Crystal & Space group & Method & Result \\
\hline
TaNbGe & P3m1, No. 156 & LDA & volume of the conventional unit cell 52.29 Å³; number of formula units Z 1 \\
K₂MoF₅ & C2/c, No. 15 & r2SCAN+U & unit cell volume (Z = 4) 562.2 Å³ \\
Sn & Fmmm, No. 69 & HSE06 & cell volume V 107.6 Å³; number of atoms in the cell 4 \\
Cs₆CaS₄ & P6₃mc, No. 186 & r2SCAN+rVV10 & unit cell volume (22 atoms) 861.1 Å³ \\
Cs₄Sc₄AsP₇S₂₈ & P1, No. 1 & HSEsol & cell volume V (44 atoms) 1164 Å³ \\
ZnIn₂GeN₄ & Pc, No. 7 & r2SCAN & cell volume V 213.1 Å³; number of formula units Z 2 \\
Sr₂AuAs & Fm3̄m, No. 225 & r2SCAN & cell volume V (Z = 4) 441.7 Å³ \\
NbSiC₂ & R3m, No. 160 & PBEsol & cell volume V (hexagonal axes, 12 atoms) 145.7 Å³; volume per atom 12.14 Å³ \\
Zn₆SeSTe₄ & C222, No. 21 & Stillinger-Weber (force field) & volume of the unit cell (24 atoms) 623.7 Å³ \\
SiGeC₁₄ & Imm2, No. 44 & GFN1-xTB (tight binding) & unit cell volume 227.0 Å³; number of formula units Z 2 \\
spinel GaV₂O₄ & - & PBEsol & unit cell volume (56 atoms) 571.2 Å³; volume per atom 10.20 Å³ \\
K₂MnPt₉Si₅ & C2, No. 5 & PBEsol & cell volume V (34 atoms) 623.9 Å³ \\
HgTe & Pnma & r2SCAN+D4 & unit cell volume (Z = 4) 270.3 Å³ \\
Sc2TiPt3 & P4/mmm & r2SCAN & volume of the unit cell (Z = 1) 102.9 Å³ \\
Rb₂Sc₂F₄BrCl₃ & I4mm, No. 107 & PET-MAD-S 1.6 (machine-learned potential) & unit cell volume (24 atoms) 570.4 Å³ \\
ZrW₃B₄ & Pmm2, No. 25 & r2SCAN & volume of the conventional unit cell 88.17 Å³; number of formula units Z 1; volume per atom 11.02 Å³ \\
HfZrCu₆B & P4mm, No. 99 & PBE & conventional cell volume 123.2 Å³; number of atoms in the cell 9 \\
CrN & P6̄m2, No. 187 & PBE & conventional cell volume 16.13 Å³; number of formula units Z 1 \\
CoCuAl₂ & Cmme, No. 67 & LDA & conventional cell volume 189.0 Å³; number of atoms in the cell 16 \\
Ba₄Sb₂O₉ & P2₁/c, No. 14 & r2SCAN & unit cell volume 989.4 Å³; number of formula units Z 4 \\
La₂Pd₄In₃Si & P4̄m2, No. 115 & SevenNet-0 (machine-learned potential) & unit cell volume 222.1 Å³; number of formula units Z 1; volume per atom 22.21 Å³ \\
TiMoAl2 & P3m1 & PBE & unit cell volume 194.9 Å³; number of formula units Z 3 \\
tetragonal WSi₂ & I4/mmm, No. 139 & PBEsol & unit cell volume 80.15 Å³; number of atoms in the cell 6 \\
Sr5O4Te & Cmmm & r2SCAN & volume of the conventional unit cell (20 atoms) 448.4 Å³ \\
Rb₅AgP₂ & P6₃/mmc, No. 194 & r2SCAN+rVV10 & unit cell volume 574.9 Å³; number of atoms in the cell 16 \\
Na₂Cl₃ & R3̄c, No. 167 & PBEsol & unit-cell volume (hexagonal axes) 711.2 Å³; number of formula units Z 6 \\
Na2B8O13 & P21/c & BLYP & volume of the unit cell (92 atoms) 1072 Å³; volume per atom 11.65 Å³ \\
tetragonal Pt₂Si & - & r2SCAN & cell volume 92.65 Å³; number of atoms in the cell 6 \\
YBeSi & P6₃/mmc, No. 194 & r2SCAN & volume of the unit cell (6 atoms) 105.2 Å³ \\
RuPdO4 & Cmmm & PBEsol & cell volume V 126.2 Å³; number of atoms in the cell 12 \\
Sc2RuPd & P4/mmm & PBEsol & cell volume 66.19 Å³; number of atoms in the cell 4; volume per atom 16.55 Å³ \\
rhombohedral BaTiO₃ & R3m, No. 160 & LDA & unit-cell volume (hexagonal axes, 15 atoms) 184.8 Å³ \\